Calculated properties

Fr3YLu2S6 (C2/m) was studied in HSE, where its cell volume V equals 698.6 Å³ and its number of formula units Z equals 2.
Within PET-OMAD-S (machine-learned potential), monoclinic YNbO4 (#14) is found to have a conventional cell volume of 155.7 Å³ and a number of atoms in the cell of 12.
tetragonal Mn2NiCu (#139) was studied in r²SCAN, where its volume of the conventional unit cell (8 atoms) equals 98.08 Å³.
Within SG4, orthorhombic Mg2La3Zn (#65) is found to have a conventional cell volume of 338.2 Å³, a number of atoms in the cell of 12 and a volume per atom of 28.18 Å³.
monoclinic RbSbO2 (#15) was studied in GGA-PBEsol, where its unit cell volume (16 atoms) equals 330.0 Å³.
Within HSE12, cubic WMn2Ga (#225) is found to have a unit-cell volume of 243.0 Å³, a number of formula units Z of 4 and a volume per atom of 15.19 Å³.
Within r²SCAN, triclinic Si4O7S2 (#1) is found to have a unit cell volume of 214.4 Å³ and a number of formula units Z of 1.
Within GGA-PBEsol, Mn2FeCoAl8 (I4/mmm) is found to have a conventional cell volume (Z = 2) of 306.2 Å³.
orthorhombic La7GdO12 (#24) was studied in r²SCAN, where its cell volume V (Z = 4) equals 1445 Å³.
Li2MnF5 (P-1) was studied in r2SCAN+rVV10, where its unit cell volume (Z = 2) equals 159.7 Å³ and its volume per atom equals 9.980 Å³.
orthorhombic NbGe2 (#70) was studied in r²SCAN, where its volume of the unit cell equals 391.7 Å³, its number of formula units Z equals 8 and its volume per atom equals 16.32 Å³.
monoclinic Mg17InAl11 (#8) was studied in r²SCAN, where its cell volume V (Z = 2) equals 1160 Å³.
cubic TiSiO4 (#216) was studied in r²SCAN, where its volume of the conventional unit cell equals 493.2 Å³, its number of atoms in the cell equals 24 and its volume per atom equals 20.55 Å³.
Within HSEsol, rutile MgF2 is found to have a cell volume V (Z = 2) of 64.08 Å³.
hexagonal Zr2Ga (#194) was studied in r2SCAN+D3(BJ), where its unit cell volume (6 atoms) equals 117.7 Å³.
AlB3Sb3As (Pm) was studied in GGA-PBEsol, where its cell volume equals 152.9 Å³ and its number of formula units Z equals 1.
Within HSEsol, SrCaZn (P4/nmm) is found to have a volume of the conventional unit cell of 209.0 Å³, a number of atoms in the cell of 6 and a volume per atom of 34.83 Å³.
Within rVV10, monoclinic MnGeCl4 (#12) is found to have a cell volume of 292.4 Å³ and a number of atoms in the cell of 12.
Within r²SCAN, orthorhombic Ni5B3 (#63) is found to have a unit cell volume of 273.3 Å³ and a number of formula units Z of 4.
Within r²SCAN, tetragonal ThNi2Si2 (#129) is found to have a volume of the unit cell of 156.1 Å³, a number of formula units Z of 2 and a volume per atom of 15.61 Å³.
orthorhombic HfTiNbN3 (#44) was studied in PET-OMat-S (machine-learned potential), where its cell volume V (12 atoms) equals 130.2 Å³.
fcc Co was studied in GGA-PBEsol, where its unit cell volume (4 atoms) equals 41.53 Å³.
monoclinic ZrO2 (#12) was studied in GGA-PBEsol, where its volume of the conventional unit cell (Z = 6) equals 265.0 Å³.
triclinic C16H16Cl4N2O6U (#2) was studied in r2SCAN+rVV10, where its volume of the unit cell equals 527.9 Å³ and its number of formula units Z equals 1.